Simulation summary

CCSD(T) embedded in RPA+ predicts that O migration by the interstitial mechanism in BN (zinc-blende, charge 0) (remark: this method missed its lab check) has a ΔEm for three-dimensional migration of 2.30 eV.
DFT-r2SCAN predicts that migration of the vanadium interstitial in SnO2 (tin dioxide) in P42/mnm (rutile, charge state +4, unpaired electrons: 1) has an Em along [0 0 1] of 0.66 eV and a three-dimensional diffusion barrier (upper limit) of 1.34 eV.
DFT-r2SCAN gives the germanium–vacancy pair moving on the zirconium sublattice in ZrN (zirconium nitride) in Fm-3m (rock-salt) a ΔEm for 3D migration of 2.89 eV and a highest TS energy among impurity hops of 0.80 eV.
RPA+ on r2SCAN's orbitals predicts that migration of the silicon interstitial in ZnTe (zinc telluride) (zinc-blende, charge state 0) (remark: this method missed its lab check) has a ΔEm for three-dimensional migration of 0.61 eV.